Simulation summary

With rVV10, we obtain for C4H11NO2Se in Pmn21 (remark: without LO-TO splitting) a highest phonon wavenumber at q = 0 (without LO–TO splitting) of 3218 cm-1. With HSE, we obtain for IrRu7 in Fm-3m a calculated bandgap of 0.00 eV. With r²SCAN+rVV10, we obtain for the C₈H₈CoN₄O₂S₂ (001) surface in P2₁/c, monoclinic (HO-terminated, with H beneath) a position of filled surface states above the valence band edge of 0.18 eV, an empty surface state depth below E_C of 0.30 eV and a directionally averaged tensile surface stress of 0.3 N/m. With DD-RSH-CAM, we obtain for a Nb-on-Ti substitution in cubic strontium titanium trioxide in Pm3̄m, cubic (remark: The perfect crystal gains by a distortion that a defect or a carrier set off in another calculation, so it is probably unstable at 0 K, and these numbers are for the undistorted form) an emission bandwidth at 300 K for hole capture by a center of charge 0 of 0.65 eV. With GGA-PBEsol, we obtain for Ca2Au2MgZn3Ga2 in C2 (remark: doubtful: the cell and its end members may not have kept one structure) an energy of mixing ΔE_mix (reference states: CaAuZn₂Ga and CaAuMg₂Ga, both in space group I4mm) of -10.46 meV per atom. Calculations on Sb₂SiSe₇ in P1, triclinic with r²SCAN+rVV10 yield a calculated density of 4.76 g/cm³, an E_hull (compound itself excluded from the hull) of 29 meV per atom and a cohesive energy E_c of 3.20 eV atom⁻¹. With PET-MAD-S 1.6 (machine-learned potential), we obtain for a Mg-on-Ti substitution in β′-TiCu₄ (1 out of 6) a substitution energy E_sub of 0.36 eV. With r²SCAN, we obtain for HfMoSi in Pnma, orthorhombic a 5d-projected electron count per Hf site in the occupied bands of 3.1, an occupied Hf 5d band center relative to the Fermi level of -2.67 eV, a 4d-projected electron count per Mo site in the occupied bands of 5.4, an occupied Mo 4d band center relative to the Fermi level of -2.74 eV, a 3p-projected electron count per Si site in the occupied bands of 2.9 and an occupied Si 3p band center relative to the Fermi level of -3.75 eV. With r²SCAN with the coupling to phonons, we obtain for TiNb3C4 in Cmmm a r2SCAN electronic specific heat coefficient γ, including any spin-orbit correction of 11.27 mJ/(mol K²). With r²SCAN, we obtain for Am₂Zr₂O₇ in Fd3̄m, cubic an average Am Bader charge of 2.11 e, an average Zr Bader charge of 2.68 e and an average O Bader charge of -1.37 e. Calculations on a random alloy of Sn₀.₇₃₃La₀.₂₆₇Te in Fm3̄m, cubic with r²SCAN+rVV10 (remark: The cell didn't keep the structure that is given, since its atoms moved up to 1.9 Å from their sites, so its values are those of a distorted form) yield an atomic volume of 34.1 Å³ per atom. With r²SCAN, we obtain for MoNi in Cmcm an electronic density of states at the Fermi level N(E_F) of 0.78 per eV per atom. With r²SCAN+rVV10, we obtain for AgMg2InTe4 in I-42m a basal-plane hole effective mass of 0.75 m₀ and a m_h* (∥ c) of 0.83 m₀. Calculations on VRuCoNi in Pmmm with r²SCAN (remark: doubtful) yield an E_form of -0.18 eV atom⁻¹. Calculations on Ag₂MgZr₂F₁₄ in C2/m, monoclinic with r²SCAN yield a zz component of the Ag electric-field-gradient tensor in its principal axis system of -16.3 ×10²¹ V/m², an asymmetry parameter η of the Ag EFG tensor of 0.46, a zz component of the Mg electric-field-gradient tensor in its principal axis system of -0.42 ×10²¹ V/m², an asymmetry parameter η of the Mg EFG tensor of 0.12, a size of the Mg NMR quadrupolar coupling C_Q of 2.03 MHz and a highest ν_NQR(Mg) of 0.608 MHz. With r²SCAN, we obtain for TiAl on InAs(001) an interfacial energy per unit area (γ_int) of 0.31 J/m2. Calculations on InSe(0001) [P6₃/mmc]/GdTaO₄(010) with r²SCAN+rVV10 with HSE06 band edges (remark: 4f levels left out) yield a valence band lineup (InSe measured from GdTaO₄) of 2.63 eV and a conduction band lineup (InSe measured from GdTaO₄) of -1.85 eV. Calculations on In₄Hf₂WO₁₂ in P1, triclinic with SCAN yield a calculated bandgap of 0.00 eV. With r²SCAN+rVV10, we obtain for AgScTe₂ in R3m, rhombohedral an E above hull of 21 meV per atom, a cohesive energy E_c of 4.01 eV atom⁻¹, a calculated density of 5.89 g/cm³ and a ΔE_f with SOC of -0.902 eV atom⁻¹. Calculations on holes in strontium pyroniobate (Sr₂Nb₂O₇) in Cmcm, orthorhombic with HSE06+SOC yield a S (900 K, doping 1e+18 cm⁻³) of 817 μV K⁻¹, a S (900 K, doping 1e+19 cm⁻³) of 619 μV K⁻¹, a S (900 K, doping 1e+20 cm⁻³) of 421 μV K⁻¹ and a S (900 K, doping 1e+21 cm⁻³) of 223 μV K⁻¹. With r²SCAN+U, we obtain for SrNi₂(AsO₄)₂ in R3̄, rhombohedral an electron effective mass in the ab plane of 0.40 m₀ and an electron effective mass along the c axis of 0.48 m₀. Calculations on LaSbO₂Se in Cmcm, orthorhombic with r²SCAN yield a C11 of 188 GPa, a C12 of 51.8 GPa, a C13 of 51.9 GPa, a C22 of 105 GPa, a C23 of 45.5 GPa and a C33 of 224 GPa. With r²SCAN with HSE06 band edges, we obtain for a Pm-on-Cu substitution in CuZn₂AlSe₄ in I4̄2m, tetragonal a zero-phonon line for hole capture in charge state +1 of 1.71 eV, a relaxation energy E_rel (hole capture, initial charge +1) of 0.40 eV, a mean phonon energy ħω for hole capture at q = +1 of 19 meV, a classical barrier height E_b for nonradiative h⁺ capture at q = +1 of 1.09 eV, an emission peak energy for radiative hole capture in charge state +1 of 1.31 eV and an emission bandwidth at 300 K for hole capture by a center of charge +1 of 0.34 eV. Calculations on Sr₂La₂Cr₃MoO₁₂ in C2/m, monoclinic with r²SCAN+U yield a zz component of the Sr electric-field-gradient tensor in its principal axis system of -1.50 ×10²¹ V/m², an asymmetry parameter η of the Sr EFG tensor of 0.13, a size of the Sr NMR quadrupolar coupling C_Q of 11.0 MHz, a highest ν_NQR(Sr) of 1.84 MHz, a zz component of the La electric-field-gradient tensor in its principal axis system of -7.66 ×10²¹ V/m² and an asymmetry parameter η of the La EFG tensor of 0.23. With r²SCAN's bands fitted to HSE06's (with spin-orbit coupling), we obtain for Cu2CdSiSe3S in Cm an energy gap E_g of the band structure used, at the HSE06+SOC level of 1.65 eV. Calculations on the BaGeF₆(011̄2)/La₂Pd₂O₅(111) interface with r²SCAN+rVV10 yield an ideal work of separation (W_sep) of 0.935 J/m2, a smallest cross-interface atomic separation of 2.14 Å and a dipole potential step across the interface of 0.190 eV. With r²SCAN, we obtain for Rb₂Cd(SeO₃)₂ in R3̄m, rhombohedral an average vibrational frequency of the rubidium atoms of 84 cm-1, an average vibrational frequency of the cadmium atoms of 121 cm-1, an average vibrational frequency of the selenium atoms of 251 cm-1 and an average vibrational frequency of the oxygen atoms of 397 cm-1. With DD-RSH-CAM, we obtain for an In antisite on the Cd site in AgCd₂InSe₄ in I4̄2m, tetragonal an E(0/+1) - E_VBM of 1.63 eV and an E_CBM - E(0/+1) of 0.01 eV. With r²SCAN, we obtain for a random alloy of Sc₀.₅Hf₀.₅CoGe in Pnma, orthorhombic an enthalpy of mixing of 3.7 meV per atom, an enthalpic interaction parameter of 0.044 eV per shared site, a net spin magnetic moment per atom of 0.20 Bohr magnetons per atom, a calculated density of 8.86 g/cm³ and a departure of the cell volume from Vegard's law (positive if larger) of -0.4 %. Calculations on Be_Ga or Be_In at the In₀.₂₅Ga₀.₇₅As/GaAs(001) interface (1.56×10¹⁴/cm²) with r²SCAN yield an interfacial segregation energy relative to bulk GaAs of -0.09 eV, an interfacial segregation energy relative to bulk In₀.₂₅Ga₀.₇₅As of 0.00 eV and an energy of partitioning from GaAs into In₀.₂₅Ga₀.₇₅As of -0.09 eV. With r²SCAN+rVV10, we obtain for SrHI in P4/nmm an average Sr Bader charge of 1.52 e, an average H Bader charge of -0.75 e and an average I Bader charge of -0.77 e. With r²SCAN, we obtain for Y₃RhZn₈ in R3m, rhombohedral a width of the hyperbolic region of 0.00 eV and a mean imaginary part of the interband dielectric function from 800 to 2500 nm of 44.